Calculated properties

According to r2SCAN+D3(BJ)-ATM, Ba$_2$Sr$_2$AsSbBr$_2$ in P2/m has a volume of the conventional unit cell of 302.0 Å³ and a number of atoms in the cell of 8.

At the r²SCAN level, NiOsSb4 in P21/c shows a unit cell volume (Z = 2) of 261.0 Å³ and a volume per atom of 21.75 Å³.